First-principles data

## Ba5Ge2Te2 [Cmce]
r2SCAN+rVV10 results
electron mass (along c): 0.63 m_e
electron mass (along b): 0.71 m_e
electron mass (along a): 2.3 m_e

## C10H9NO3 [P-1]
r2SCAN+rVV10 results
electron mass (along b): 1.2 m_e
electron mass (at 10° from c): 15 m_e

## CsBiGeS4 [P2_1/c]
r2SCAN+rVV10 results
electron mass (at 8° from a): 0.38 m_e
electron mass (along b): 0.54 m_e
electron mass (at 8° from the normal to the ab plane): 3.8 m_e

## Rb3P2Br9 [P-3m1]
r2SCAN+rVV10 results
electron mass (in the ab plane): 0.36 m_e
electron mass (along c): 0.34 m_e

## Ba5As3H [P6_3/mcm]
r2SCAN+rVV10 results
electron mass (in the ab plane): 0.95 m_e
electron mass (along c): 0.35 m_e

## Ag9AlS6 [P1]
DFT (r2SCAN) results
electron mass (at 17° from [1−10]): 0.13 m_e
electron mass (at 26° from the normal to the ac plane): 0.16 m_e
electron mass (along c): 0.18 m_e

## C12H10CuN12 [P-1]
r2SCAN+rVV10 results
electron mass (at 13° from a): 20 m_e

## Fe6O5F7 [P1]
r2SCAN+U results
electron mass (at 3° from [01−1]): 26 m_e

## La2H2TeS [P-3m1]
DFT (r2SCAN) results
electron mass (in the ab plane): 0.38 m_e
electron mass (along c): 0.63 m_e

## AgSbO(SeO3)2 [Cmcm]
r2SCAN+rVV10 results
electron mass (along c): 0.82 m_e
electron mass (along a): 1.5 m_e
electron mass (along b): 4.0 m_e

## C20H16Br2CuN8S2 [P-1]
r2SCAN+rVV10 results
electron mass (along [110]): 3.2 m_e

## CdTe [P63/m]
r2SCAN+rVV10 results
electron mass (in the ab plane): 0.17 m_e
electron mass (along c): 0.12 m_e
measured: CdTe (phase not stated): electron mass 0.096 m_e (zone-centre band edge, estimated for 0 K); CdTe (zincblende, F-43m): electron mass 0.1 m_e (300 K)

## C5H6N4OS [C2/c]
r2SCAN+rVV10 results
electron mass (at 14° from [10−1]): 1.5 m_e
electron mass (at 20° from the normal to the ab plane): 3.5 m_e
electron mass (along b): 5.0 m_e

## Cs2Pu2ZrS6 [C2/m]
r2SCAN+rVV10 results
electron mass (along b): 16 m_e
electron mass (along a): 33 m_e

## AuAlS2 [Pccm]
r2SCAN+rVV10 results
electron mass (along c): 0.27 m_e
electron mass (along b): 0.33 m_e
electron mass (along a): 1.1 m_e

## Mn2FeAlO6 [P1]
r2SCAN+U results
electron mass (at 19° from [011]): 1.1 m_e
electron mass (at 16° from the normal to the bc plane): 2.0 m_e
electron mass (at 14° from [01−1]): 4.1 m_e

## NiAs-type MgTe [P63/mmc]
r2SCAN+rVV10 results
electron mass (in the ab plane): 0.34 m_e
electron mass (along c): 0.24 m_e

## Cs2PtI2Cl4 [I4/mmm]
r2SCAN+rVV10 results
electron mass (in the ab plane): 1.9 m_e
electron mass (along c): 0.024 m_e

## LiAc4AgO8 [Cmmm]
DFT (r2SCAN) results
electron mass (along a): 0.78 m_e
electron mass (along c): 0.78 m_e

## CoSb2Se4 [C2/m]
r2SCAN+rVV10 results
electron mass (along b): 9.1 m_e
electron mass (at 14° from [101]): 20 m_e
electron mass (along [10−1]): 31 m_e

## Rb2Hf3OF12 [R-3m]
DFT (r2SCAN) results
electron mass (in the ab plane): 46 m_e

## ScHBr2 [R3m]
r2SCAN+rVV10 results
electron mass (in the ab plane): 2.3 m_e
electron mass (along c): 1.1 m_e

## Bi7Ta3O18 [C2/m]
DFT (r2SCAN) results
electron mass (along b): 1.0 m_e
electron mass (at 5° from the normal to the ab plane): 6.5 m_e
electron mass (at 5° from a): 9.0 m_e

## hexagonal RbZnF3 [P63/mmc]
DFT (r2SCAN) results
electron mass (in the ab plane): 0.47 m_e
electron mass (along c): 0.49 m_e

## Cs2PuBr4F2 [C2/m]
r2SCAN+rVV10 results
electron mass (along b): 9.9 m_e

## In2CrTeO8 [Cmmm]
DFT (r2SCAN) results
electron mass (along b): 12 m_e
electron mass (along a): 13 m_e

## CaCd2F6 [P4_2/mnm]
DFT (r2SCAN) results
electron mass (in the ab plane): 0.55 m_e
electron mass (along c): 0.52 m_e

## Sr3ZnCoO6 [C2/c]
r2SCAN+U results
electron mass (along b): 8.9 m_e
electron mass (normal to the bc plane): 12 m_e

## Mn3Cr2Sn(PO4)6 [P1]
r2SCAN+U results
electron mass (at 5° from [01−1]): 3.9 m_e
electron mass (at 5° from a): 5.6 m_e

## Tl2NbBr4Cl2 [C2/m]
r2SCAN+rVV10 results
electron mass (at 18° from a): 3.0 m_e
electron mass (at 18° from the normal to the ab plane): 6.3 m_e
electron mass (along b): 8.2 m_e

## RbCaYBr6 [P-31c]
r2SCAN+rVV10 results
electron mass (in the ab plane): 6.7 m_e
electron mass (along c): 13 m_e

## Ca2AuP [P21/m]
DFT (r2SCAN) results
electron mass (at 4° from the normal to the ab plane): 0.14 m_e
electron mass (at 4° from a): 0.88 m_e
electron mass (along b): 1.1 m_e